Computed values

According to DFT (r2SCAN), UMgB$_2$O$_7$ in Pbcm, No. 57 has a molar heat capacity at constant volume at 50 K of 31 J/(mol K), a molar heat capacity at constant volume at 100 K of 77 J/(mol K), a molar heat capacity at constant volume at 200 K of 140 J/(mol K), a molar heat capacity at constant volume at 298 K of 177 J/(mol K), a molar heat capacity at constant volume at 600 K of 233 J/(mol K) and a molar heat capacity at constant volume at 1000 K of 256 J/(mol K).
At the DFT (PBEsol) level, Sc2YN3 in P-3m1 shows a lowest optical phonon frequency at Γ (imaginary shown as negative) of 152.5 cm-1, an α$_V$/3 (300 K) of 8.302 ×10⁻⁶ K⁻¹, a linear thermal expansion coefficient perpendicular to the c axis at 300 K of 8.527 ×10⁻⁶ K⁻¹, a CTE ∥ c at 300 K of 7.851 ×10⁻⁶ K⁻¹, a Grüneisen parameter at 300 K of 1.817 and a Cp (300 K) of 119.52 J/(mol K).
According to PBEsol+DMFT, PdV$_2$AsS$_4$ in P$\bar{3}$m1, No. 164 has a Sommerfeld constant of 11.272 mJ/(mol K²).
According to PBEsol+DMFT, TaCoNi2 in Fmmm has a Sommerfeld constant of 10.772 mJ/(mol K²).
At the DFT (r2SCAN) level, Ni$_{15}$Mn$_2$Ca$_2$ in R$\bar{3}$m, No. 166 shows an energy above the ground-state hull of 34 meV atom⁻¹, an E$_{coh}$ of 4.33 eV per atom, a N(E$_F$) of 0.94 per eV per atom, a band value of the electronic specific heat coefficient of 42.2 mJ/(mol K²) and a density of 7.37 g cm⁻³.
According to a learned potential, harmonic, at constant volume, without any electrons' part, on a structure that the potential relaxed and DFT didn't, Bi$_2$O$_3$ in P2$_1$/c, No. 14 has a harmonic phonon heat capacity at 298 K calculated with a machine-learned potential of 108.0 J/(mol K). Experimentally, Bi2O3 (monoclinic, P21/c) has a heat capacity of 113.5 J/(mol K) (298 K).
At the DFT (r2SCAN) level, perovskite ErLaO$_3$ shows a vibrational contribution to the entropy at 50 K of 12.5 J/(mol K), a vibrational contribution to the entropy at 100 K of 39.0 J/(mol K), a vibrational contribution to the entropy at 200 K of 89.0 J/(mol K), a vibrational contribution to the entropy at 298 K of 128.0 J/(mol K), a vibrational contribution to the entropy at 600 K of 207.0 J/(mol K) and a vibrational contribution to the entropy at 1000 K of 269.0 J/(mol K).
At the r2SCAN, quasi-harmonic to first order, at constant pressure, with the electrons' part, if any level, Cu2MnAl Heusler alloy in Fm-3m shows a C$_p$(300 K) from r2SCAN of 95.6 J/(mol K).
At the r2SCAN, harmonic, at constant volume level, Ti$_4$ZrN$_6$ in C2/m, No. 12 shows a constant-volume heat capacity at 298 K (r2SCAN, harmonic approximation) of 204 J/(mol K).
According to DFT (r2SCAN), La2NiP2 in P63/mmc has an energy above the ground-state hull of 30 meV atom⁻¹, an E$_{coh}$ of 5.32 eV per atom, a N(E$_F$) of 0.27 per eV per atom, a band value of the electronic specific heat coefficient of 3.20 mJ/(mol K²) and a density of 5.89 g cm⁻³.
According to r2SCAN+rVV10, InTeBr in P2$_1$/c, No. 14 has a vibrational contribution to the entropy at 50 K of 33.9 J/(mol K), a vibrational contribution to the entropy at 100 K of 69.3 J/(mol K), a vibrational contribution to the entropy at 200 K of 115.2 J/(mol K), a vibrational contribution to the entropy at 298 K of 143.7 J/(mol K), a vibrational contribution to the entropy at 600 K of 195.3 J/(mol K) and a vibrational contribution to the entropy at 1000 K of 233.4 J/(mol K).
At the PBEsol, harmonic level, Ta4N5 in I4/m shows a PBEsol first phonon gap edge ratio (upper/lower, 1 if gapless) of 1.6, a zero-point vibrational energy calculated with PBEsol of 69.8 meV atom⁻¹ and a phonon entropy at 298 K calculated with the PBEsol functional of 178.2 J/(mol K).
According to DFT (r2SCAN), KCa(CO3)2 in C2/c has an energy above the ground-state hull of 61 meV atom⁻¹, an E$_{coh}$ of 5.47 eV per atom, a N(E$_F$) of 0.34 per eV per atom, a band value of the electronic specific heat coefficient of 8.1 mJ/(mol K²) and a density of 2.42 g cm⁻³.
At the DFT (r2SCAN) level, W$_3$V$_5$ in Cmmm, No. 65 shows an energy above the ground-state hull of 12 meV atom⁻¹, an E$_{coh}$ of 5.96 eV per atom, a N(E$_F$) of 1.08 per eV per atom, a band value of the electronic specific heat coefficient of 20.40 mJ/(mol K²), a density of 11.74 g cm⁻³ and a formation enthalpy with spin-orbit coupling of -0.047 eV per atom.
According to DFT (r2SCAN), Au$_4$PdSr$_2$Ge$_3$ in P$\bar{4}$m2, No. 115 has an energy above the ground-state hull of 79 meV atom⁻¹, an E$_{coh}$ of 3.81 eV per atom, a N(E$_F$) of 0.43 per eV per atom, a band value of the electronic specific heat coefficient of 10.2 mJ/(mol K²), a density of 9.99 g cm⁻³ and a formation enthalpy with spin-orbit coupling of -0.524 eV per atom.
According to DFT (r2SCAN), SrNiGa4 in Cmcm has an energy above the ground-state hull of 99 meV atom⁻¹, an E$_{coh}$ of 3.37 eV per atom, a N(E$_F$) of 0.32 per eV per atom, a band value of the electronic specific heat coefficient of 4.56 mJ/(mol K²) and a density of 6.39 g cm⁻³.